Calculated properties

[LDA] TaVIr2 (space group I4mm) (remark: doubtful: it includes the strain energy of another functional's geometry): configurational energy relative to the ordered P4/mmm structure containing 0% unlike pairs = 13.87 meV/atom